First-principles data

1. RbInTe$_2$ [I4/mcm], temperature: 900, carriers: electrons, doping: 19: r²SCAN's bands with HSE06's correction to the gap (with spin-orbit coupling) computed band gap with spin-orbit coupling 1.62 eV
2. Sr$_4$SeS$_3$ [C2/m]: GW (G0W0 from HSE06) computed band gap 4.42 eV
3. Sc$_2$GeSe [Pmmn]: DFT (r2SCAN) interband ε2 (0.5 eV) 12, interband ε2 (0.75 eV) 18, interband ε2 (1 eV) 17, interband ε2 (1.25 eV) 17, interband ε2 (1.5 eV) 17, interband ε2 (2 eV) 14
4. YNi$_3$AlB [P6/mmm]: DFT (r2SCAN) unscreened plasma energy of free electrons 4.41 eV, least unscreened plasma energy over polarisations 4.29 eV, lowest plasmon 15.71 eV, plasmonic quality −ε1/ε2 at 633 nm 0.14, sunlight absorbed by an opaque piece 46 %, daylight through a 10 nm film 38 %
5. K$_2$NaIrO$_6$ [Fm$\bar{3}$m]: r²SCAN shifted to the HSE06 gap direct absorption at 589 nm 1.4 per μm, efficiency of an ideal solar cell 0.5 μm thick by direct absorption 23.1 %
6. LaZr2Si4 [Immm]: DFT (r2SCAN) colour CIELAB (L*) 79, colour CIELAB (a*) 0.00, colour CIELAB (b*) 11, colour CIELAB (C*) 11
7. AlPoCl [Pnnm]: r²SCAN+rVV10 energy of formation -0.97 eV/atom
8. NbSe$_2$(0001) [P6$_3$/mmc] on an YGa$_2$(0001) [P6/mmm] substrate: r²SCAN+rVV10 work of separation 2.87 J/m², shortest distance across 2.67 Å, contact potential 2.05 eV
9. CuIn$_2$S$_4$ [I$\bar{4}$], at 300 kelvin: DFT (r2SCAN) frequency below which heat is carried (50%) 36 cm-1, frequency below which heat is carried (90%) 63 cm-1
10. Gd$_3$AlVS$_7$ [P6$_3$], at 300 kelvin: DFT (r2SCAN) median free path (heat carriers) 41 nm, median speed (heat carriers) 2.3 km/s, median lifetime (heat carriers) 15 ps
11. Na$_3$La$_2$(BO$_3$)$_3$ [Amm2]: DFT (r2SCAN) strongest infrared line 1245 cm-1, strongest infrared line's intensity 2872 km/mol, total infrared intensity 11827 km/mol, highest polar longitudinal frequency 1381 cm-1
12. KNaCa$_2$Cl$_6$ [R3]: r²SCAN+rVV10 volume 27.6 Å³/atom
13. Pt$_2$Ga$_3$ in contact with Ge(100): DFT (r2SCAN) interface energy 0.74 J/m²
14. AgAu$_2$In$_3$O$_6$ [C2/m]: hybrid DFT (HSE06) computed least direct gap 2.27 eV, computed band gap with spin-orbit coupling 1.12 eV
15. Li2PdF6 [P42/mnm]: DFT (r2SCAN) bulk modulus 56 GPa
16. Li$_4$Pb$_2$S$_5$O [Cm]: RS-DDH+SOC computed smallest direct gap 1.536 eV
17. Tl$_2$VF$_6$ [Fm$\bar{3}$m]: sX-LDA net moment 0.11 μB/atom
18. K2SrCl4 [Pbam]: r²SCAN+rVV10 mean Bader charge (K) 0.86 e, mean Bader charge (Sr) 1.62 e, mean Bader charge (Cl) -0.84 e
19. CsCl-type AuMg, (001)-plane biaxial strain: +0.75%: DFT (PBEsol) lowest optical phonon at the zone centre (negative if imaginary) 202.9 cm⁻¹
20. V$_2$Pd$_5$Au$_5$ [P$\bar{1}$]: DFT (r2SCAN) states at Fermi level with spin-orbit coupling 0.58 per eV per atom
21. Zn$_2$OS [I$\bar{4}$2d], O self-interstitial: r²SCAN with HSE06 band edges zero phonon line (electron capture at charge +1) 1.91 eV, relaxation energy (electron capture at charge +1) 0.92 eV, mean phonon energy (electron capture at charge +1) 45 meV, classical barrier to nonradiative capture (electron capture at charge +1) 0.27 eV, emission peak if radiative (electron capture at charge +1) 0.99 eV, emission width at 300 K (electron capture at charge +1) 0.57 eV
22. BaPt$_4$Si$_{12}$ [Im$\bar{3}$]: DFT (r2SCAN) absorption of a small sphere in water (400 to 700 nm) 18 μm²/μm³, absorption of a small sphere in water (700 to 1350 nm) 5.5 μm²/μm³
23. K2HI [Pnma]: r²SCAN+rVV10 mean Bader charge (K) 0.80 e, mean Bader charge (H) -0.78 e, mean Bader charge (I) -0.83 e
24. Ca$_2$Pb [Pnma], at 300 kelvin: DFT (r2SCAN) cubic forces at classical thermal displacements percent of harmonic 19, four phonon percent of heat carrying phonons scattering 7, tunnelling percent of conductivity 8